When monoclinic Cu₃WO₅ in P2₁/m, monoclinic is calculated with r²SCAN+U, the cell volume V is 268.0 Å³, the number of atoms in the cell is 18 and the volume per atom is 14.89 Å³.